At the a calculation of effective masses (r2SCAN on HSE06+D3's structure, without spin-orbit coupling) level, Sc2TeSe2 in Immm shows an electron effective mass in the lightest direction of 0.41 m_e, an electron effective mass in the heaviest direction of 0.57 m_e, a m*_DOS,e of 1.30 m_e, a CB to CB+1 separation ΔE at the CBM k-point of 0.46 eV, a minimum interband spacing to the next-higher band over near-edge electron states of 0.16 eV and an energy of the lowest opposite-spin conduction state above the conduction band minimum of 0.00 eV.